When trigonal As1 Ga3 P2 in No. 156 is calculated with GW (G₀W₀@PBE), the theoretical bandgap is 1.77 eV.